Calculated properties

| crystal | theory | result |
|---|---|---|
| hexagonal InGaO3(10-12) with a cubic SiC2N4(100) overlayer | r2SCAN+rVV10 | minimum interfacial distance 1.61 Å |
| cubic AlP(110) with an orthorhombic Co2Si(100) overlayer | r2SCAN+rVV10 | minimum interfacial distance 2.11 Å; dipole potential step across the interface -0.870 eV |
| rhombohedral InF3(0001) with a fcc Cu(111) overlayer | r2SCAN+rVV10 | minimum interfacial distance 2.05 Å; dipole potential step across the interface -1.06 eV |
| cubic HfO2(110) with a tetragonal TaO2(100) overlayer | r2SCAN+rVV10 | minimum interfacial distance 1.89 Å; dipole potential step across the interface 2.56 eV |
| TiO2(112) (I4_1/amd) with a monoclinic Ta2Te3(20-1) overlayer | r2SCAN+rVV10 | minimum interfacial distance 3.17 Å; dipole potential step across the interface -0.65 eV |
| tetragonal Ga2Te5(101) with an orthorhombic Cu3Ge(001) overlayer | r2SCAN+rVV10 | minimum interfacial distance 2.43 Å; dipole potential step across the interface 0.01 eV |
| I41md NbAs(001) on Pm-3m TmTl(100) | r2SCAN+rVV10 | minimum interfacial distance 2.92 Å |
| P21/m MoTe2(001) on Cmc21 K2Se3(100) | r2SCAN+rVV10 | minimum interfacial distance 2.92 Å; dipole potential step across the interface -0.07 eV |
| P-6m2 WC(10-10) on I4/mmm Ba3In2O6(001) | r2SCAN+rVV10 | minimum interfacial distance 2.70 Å; dipole potential step across the interface 2.22 eV |
| rhombohedral RhF3(01-12) with a hexagonal Ru(0001) overlayer | r2SCAN+rVV10 | minimum interfacial distance 1.98 Å; dipole potential step across the interface -2.94 eV |
| cubic InSb(110) with a tetragonal Ta2Ni(211) overlayer | r2SCAN+rVV10 | minimum interfacial distance 2.51 Å; dipole potential step across the interface 0.298 eV |
| Fm-3m Al(100) on I4/mmm Sr3Ti2O7(001) | r2SCAN+rVV10 | minimum interfacial distance 1.81 Å; dipole potential step across the interface 2.91 eV |
| Cmcm YGe(001) on P-3m1 CaMg2Sb2(0001) | r2SCAN+rVV10 | minimum interfacial distance 2.66 Å; dipole potential step across the interface -0.363 eV |
| rhombohedral LaAlO3(0001) with a kagome CoSn(0001) overlayer | r2SCAN+rVV10 | minimum interfacial distance 2.00 Å; dipole potential step across the interface 1.78 eV |
| trigonal Si3N4(10-10) with a monoclinic Pt3Si(10-1) overlayer | r2SCAN+rVV10 | minimum interfacial distance 1.73 Å; dipole potential step across the interface 0.31 eV |
| monoclinic Ta2O5(100) with a rhombohedral Ti2O3(01-12) overlayer | r2SCAN+rVV10 | minimum interfacial distance 1.98 Å; dipole potential step across the interface -1.51 eV |